Simulation summary

r2SCAN+rVV10 with HSE06 band edges gives V on In's site in Sr3In2P4 [Pnnm] a zero phonon line (electron capture at charge +1) of 0.73 eV, a relaxation energy (electron capture at charge +1) of 0.36 eV, a mean phonon energy (electron capture at charge +1) of 33 meV, a lower bound on the Huang Rhys factor (electron capture at charge +1) of 10.7, a classical barrier to nonradiative capture (electron capture at charge +1) of 0.10 eV and an emission peak if radiative (electron capture at charge +1) of 0.38 eV.
DFT-r2SCAN gives triclinic LAMOX [P1] an elastic constant (C11) of 135 GPa, an elastic constant (C12) of 52.9 GPa, an elastic constant (C13) of 44.3 GPa, an elastic constant (C22) of 151 GPa, an elastic constant (C23) of 58.4 GPa and an elastic constant (C33) of 111 GPa.
DFT-r2SCAN gives tetragonal MgInAlO4 [P4122] (remark: without LO-TO splitting) a highest zone-center phonon of 750 cm-1.
DFT-r2SCAN predicts that tetragonal Ta2NiRuSn2 [I-42d] has a vibrational free energy (50 K) of 31 meV/atom, a vibrational free energy (100 K) of 28 meV/atom, a vibrational free energy (200 K) of 10 meV/atom, a vibrational free energy (298 K) of -19 meV/atom, a vibrational free energy (600 K) of -150 meV/atom and a vibrational free energy (1000 K) of -383 meV/atom.